Calculated properties

DFT (r2SCAN) predicts that the Pd-Bi compound PdBi3 (Im-3, No. 204) has a cell volume per atom of 30 A^3/atom.
r2SCAN+rVV10 predicts that the cubic GaSb (110)/cubic InAs (110) interface, coincidence cell 2 (remark: this method missed its lab check) has an Ev(film) - Ev(substrate) of 0.61 eV and an Ec(film) - Ec(substrate) of 0.88 eV. As measured, the interface of GaSb with InAs has a valence band offset of 0.51 eV (GaSb's edge is the higher, broken-gap lineup; from measured gap break plus InAs gap). As measured, the interface of InAs with GaSb has a conduction band offset of 0.88 eV (GaSb's edge is the higher, 300 K).
DFT (r2SCAN) gives the Ca-Mg-Pb compound Ca4MgPb3 (Im-3m, No. 229) a net magnetization of 0.0 Bohr magnetons per atom.
r2SCAN+rVV10 with HSE06 band edges predicts that Li on the Sr site (LiSr) in Sr3Te2S (I4/mmm, No. 139) (Wyckoff position 2a (0, 0, 0)) (remark: further charges may be stable) has a (−/0) charge transition level above the VBM of 0.22 eV and a (−/0) charge transition level below the CBM of 2.28 eV.
HSE06+D3(BJ) predicts that Ag2Ga2S3Te (P3m1) has a formation enthalpy of -0.1 eV per atom.
r2SCAN0 predicts that BeF2 (beryllium fluoride) (P42/nmc, No. 137) has a computed band gap Eg of 11.8 eV.
self-consistent phonons (a learned potential corrected by r2SCAN, on DFT's structure as the potential relaxed it when warm) predicts that BaZn2O3 (Cmc21) (temperature: 300) has a static frequency of the softest supercell mode at 300 K from SCPH with an r2SCAN-corrected MLIP of -14 1/cm, a SCPH static frequency of the lowest cell-doubling phonon at 300 K with an r2SCAN-corrected MLIP of -14 1/cm, a static SCPH frequency of the lowest zone-center optical mode at 300 K using an r2SCAN-corrected MLIP of 63 1/cm, an anharmonicity measure σ including zero-point motion at 300 K from SCPH with an r2SCAN-corrected potential of 0.28, a SCPH volume V at T = 300 K with an interatomic potential corrected to the r2SCAN level of 15.01 A^3/atom and a lattice anharmonicity σ at 300 K (SCPH with an r²SCAN-corrected force field, zero-point effects omitted) of 0.27.
DFT (r2SCAN) gives SrVH2O (I4/mcm) an AFM ordering temperature (TN) of 622 K, a magnetic ordering temperature in the mean-field approximation of 880 K, a θCW of -822 K, a width of the magnon spectrum of 164 meV, a maximum spin-wave velocity of 72 km/s and a spin-wave velocity along the slowest direction of 44 km/s.
DFT (r2SCAN) predicts that the Zr-Ni-Cu compound ZrNiCu4 (F-43m, No. 216) has a nearest-neighbour spacing d(Cu–Cu) of 2.38 Å, a dNN(Ni–Cu) of 2.81 Å and a dNN(Zr–Cu) of 2.81 Å.
DFT (r2SCAN) predicts that Ga4CO4 (Cmc21, No. 36) has a compression modulus of 123 GPa.
r2SCAN+rVV10 predicts that C14H11ClF3N (P-1) has a Cl 3p electron count per atom (filled states) of 5.7, a VBM-referenced center of mass of the occupied Cl 3p partial DOS of -0.34 eV, a F 2p electron count per atom (filled states) of 5.2 and a VBM-referenced center of mass of the occupied F 2p partial DOS of -6.24 eV.
r2SCAN+rVV10 predicts that C11H14O8 (P21, No. 4) has an electron effective mass of 5.80 m0.
r2SCAN+U+rVV10 gives (VO)2(SeO3)2·5H2O (C2/c) a max. atomic-sphere spin moment ms of 0.72 μB, a mean spin splitting ⟨ΔEs⟩ of the filled bands (topmost 1 eV) of 0.006 eV and an avg. spin splitting (CBM to CBM + 1 eV) of 0.010 eV.
r2SCAN+rVV10 predicts that cubic Nb3Al2C (110) on cubic InP (110) (remark: this method failed a lab check: work of separation) has a work of separation (WoS) of 2.08 J m-2.
DFT (r2SCAN) predicts that amorphous Ni67Ir22Ta11 (at.%) (remark: a learned potential made the glass; some cells are partly ordered) has a harmonic specific heat at 500 K of 0.240 J/g·K and a harmonic specific heat at 600 K of 0.242 J/g·K.
DFT (r2SCAN) predicts that La4MgGa3 (P4/mmm) has a D(EF) of 0.77 per eV per atom.